Simulation summary

- amorphous Fe0.76P0.24: DFT (r2SCAN) (remark: a learned potential made the glass) volumetric mass density 7.036 g/cc, ⟨CN⟩ 12.075, bond length (mean) 2.558 Å, energy of formation from the elements -0.143 eV per atom
- amorphous In0.42Zn0.33Sn0.25O1.46: r2SCAN+rVV10 (remark: a learned potential made the glass) density d 6.52 g/cc
- 4H-barium ruthenate [P6_3/mmc]: DFT (r2SCAN) ρ_calc 6.97 g/cc
- Ni9SiSb2 [P4/mmm]: DFT (r2SCAN) ρ_calc 9.34 g/cc, decomposition energy ΔE_d (compound minus competing phases) 40 meV atom⁻¹, cohesive energy of the solid 4.49 eV per atom, DOS at E_F 0.64 per eV per atom
- monoclinic CuMgSi3N5 [Cc]: r2SCAN+rVV10 ρ_calc 3.96 g/cc, decomposition energy ΔE_d (compound minus competing phases) 147 meV atom⁻¹, cohesive energy of the solid 5.49 eV per atom
- orthorhombic ErMnSi [Pnma]: DFT (r2SCAN) ρ_calc 7.49 g/cc
- cubic polonium dioxide [Fm-3m]: DFT (r2SCAN) ρ_calc 9.87 g/cc, decomposition energy ΔE_d (compound minus competing phases) 73 meV atom⁻¹, cohesive energy of the solid 3.63 eV per atom [lab value: density 8.9 g/cm³]
- trigonal Mg2NiP2 [P3]: r2SCAN+rVV10 ρ_calc 3.21 g/cc, decomposition energy ΔE_d (compound minus competing phases) 77 meV atom⁻¹, cohesive energy of the solid 3.77 eV per atom, DOS at E_F 0.17 per eV per atom
- rhombohedral LaBiOSe2 [R-3m]: r2SCAN+rVV10 ρ_calc 6.96 g/cc, decomposition energy ΔE_d (compound minus competing phases) 19 meV atom⁻¹, cohesive energy of the solid 4.91 eV per atom
- La2BeAl2O7 [P-421m]: DFT (r2SCAN) ρ_calc 4.90 g/cc, decomposition energy ΔE_d (compound minus competing phases) 88 meV atom⁻¹, cohesive energy of the solid 6.65 eV per atom
- amorphous Co0.4Fe0.29Ta0.05B0.26: DFT (r2SCAN) (remark: a learned potential made the glass) density d 8.56 g/cc
- tetragonal SrPd4Bi2 [P4_2/mnm]: DFT (r2SCAN) ρ_calc 10.30 g/cc, decomposition energy ΔE_d (compound minus competing phases) 37 meV atom⁻¹, cohesive energy of the solid 3.72 eV per atom, DOS at E_F 0.41 per eV per atom
- amorphous Ga24Sb12Se64: r2SCAN+rVV10 volumetric mass density 4.829 g/cc, Young's modulus E 26.733 GPa, bond length (mean) 2.489 Å, energy of formation from the elements -0.405 eV per atom
- Nb2CoPd9 [I4/mmm]: DFT (r2SCAN) ρ_calc 11.12 g/cc, decomposition energy ΔE_d (compound minus competing phases) 42 meV atom⁻¹, cohesive energy of the solid 4.84 eV per atom, DOS at E_F 0.43 per eV per atom
- tetragonal CaMo4Au2 [P4mm]: DFT (r2SCAN) ρ_calc 10.20 g/cc, decomposition energy ΔE_d (compound minus competing phases) 314 meV atom⁻¹, cohesive energy of the solid 4.51 eV per atom, DOS at E_F 0.79 per eV per atom